Within PET-OMAD-S (machine-learned potential), AgGaSr in Imm2 is found to have a unit cell volume of 282.4 Å³, a number of atoms in the cell of 12 and a volume per atom of 23.53 Å³.

Within HSE06, TaTi7N4 in P3m1 is found to have a unit cell volume of 147.6 Å³ and a number of atoms in the cell of 12.

Within r2SCANh, scheelite-type barium tungsten oxide is found to have a unit cell volume (24 atoms) of 402.5 Å³.

CsRh4Al2Si2 in P4/mmm was studied in r2SCAN, where its unit cell volume (9 atoms) equals 173.6 Å³.

Within PET-OMat-S (machine-learned potential), Hf$_{2}$MoN$_{4}$Si in P4mm is found to have a unit cell volume (Z = 1) of 87.59 Å³.

Cs2O in Fm-3m was studied in r2SCAN+rVV10, where its unit cell volume (Z = 4) equals 359.6 Å³.

Sc4GaAs5 in Imm2 was studied in r2SCAN, where its unit cell volume equals 544.1 Å³ and its number of atoms in the cell equals 20.

Within PBE, anti-NiAs-type niobium(III) nitride is found to have a unit cell volume (4 atoms) of 43.65 Å³ and a volume per atom of 10.91 Å³.

CuPd$_{2}$Sb in P$\bar{6}$m2 was studied in PBEsol, where its unit cell volume (Z = 1) equals 71.03 Å³ and its volume per atom equals 17.76 Å³.

AuPSe$_{4}$ in P$\bar{1}$ was studied in HSE06+D3(BJ), where its unit cell volume (Z = 2) equals 320.1 Å³.

Within r2SCAN, LiTi$_{3}$ in P4/mmm is found to have a unit cell volume (4 atoms) of 73.05 Å³.

Within PBE, ordered CsI$_{0.25}$Br$_{0.75}$ in Pm$\bar{3}$m is found to have a unit cell volume of 426.6 Å³ and a number of atoms in the cell of 8.

Within PBEsol, molybdenum monophosphide (MoP) in P6$_{3}$/mmc is found to have a unit cell volume (4 atoms) of 56.67 Å³ and a volume per atom of 14.17 Å³.

Au$_{5}$In in P2/m was studied in LDA, where its unit cell volume (6 atoms) equals 103.3 Å³ and its volume per atom equals 17.21 Å³.

Within r2SCAN+rVV10, RbCrGeSe3 in P21/m is found to have a unit cell volume of 313.6 Å³ and a number of formula units Z of 2.

Be$_{2}$Cd$_{2}$S$_{3}$Te in R3m was studied in PET-OMat-S (machine-learned potential), where its unit cell volume (hexagonal axes) equals 534.5 Å³ and its number of formula units Z equals 3.

Mg2SiO4 in Fd-3m was studied in PBEsol, where its unit cell volume (Z = 8) equals 528.2 Å³ and its volume per atom equals 9.432 Å³.

BaCdSb$_{2}$ in I4/mmm was studied in HSEsol, where its unit cell volume equals 493.8 Å³ and its number of atoms in the cell equals 16.

Ga3AlN4 in P-4m2 was studied in LDA, where its unit cell volume equals 87.63 Å³ and its number of atoms in the cell equals 8.

Within PBE, DyCoPt in P63/mmc is found to have a unit cell volume of 113.5 Å³ and a number of atoms in the cell of 6.

GaSeS in Pmna was studied in HSE06, where its unit cell volume equals 296.7 Å³ and its number of formula units Z equals 4.

MgZnAsH in R-3m was studied in r2SCAN, where its unit cell volume (hexagonal axes) equals 369.0 Å³, its number of formula units Z equals 6 and its volume per atom equals 15.37 Å³.

Within r2SCAN, AgFe$_{2}$Ge in Pmn2$_{1}$ is found to have a unit cell volume (8 atoms) of 115.3 Å³.

Within HSE06, CsRb2MnO4 in I-4 is found to have a unit cell volume (Z = 2) of 375.8 Å³.